First-principles data

When Mo2RuNi (space group No. 47) is calculated with r2SCAN+rVV10, the cell volume (4 atoms) is 55.03 Å³. When RbVTe3 (space group No. 20) is calculated with TM, the unit-cell volume is 622.4 Å³ and the number of formula units Z is 4. When Sb2STe2 (space group No. 12) is calculated with rev-vdW-DF2, the volume of the conventional unit cell is 650.5 Å³, the number of atoms in the cell is 20 and the volume per atom is 32.53 Å³. We ran DFT (LDA) on TiTaSe (space group No. 129) and found that its cell volume V (6 atoms) is 105.4 Å³. When Nb3Si2 (space group No. 127) is calculated with rMS-RPBEl, the volume of the unit cell is 158.6 Å³, the number of atoms in the cell is 10 and the volume per atom is 15.86 Å³. We ran MACE-MPA-0 (machine-learned potential) on GaO (gallium monoxide) (space group No. 71) and found that its cell volume V (Z = 4) is 108.0 Å³ and its volume per atom is 13.50 Å³. When HgBrF (space group Pnma) is calculated with DFT (r2SCAN), the unit cell volume (Z = 4) is 297.6 Å³. We ran SCAN+rVV10 on Zn3SiO2F6 (space group No. 164) and found that its unit-cell volume (Z = 1) is 143.3 Å³. When Hf2PtS4Se2 (space group No. 8) is calculated with rev-vdW-DF2, the volume of the conventional unit cell (Z = 2) is 388.5 Å³. We ran r2SCAN+D4+SOC on Ba2Ca2BiTe2Br (space group No. 139) and found that its volume of the unit cell is 614.2 Å³ and its number of formula units Z is 2. We ran DFT (r2SCAN) on In5P2AsSb2 (space group No. 160) and found that its unit cell volume (hexagonal axes) is 898.6 Å³, its number of formula units Z is 3 and its volume per atom is 29.95 Å³. When BaVNiP2 (space group No. 119) is calculated with PET-OMat-S (machine-learned potential), the unit cell volume is 195.9 Å³, the number of formula units Z is 2 and the volume per atom is 19.59 Å³.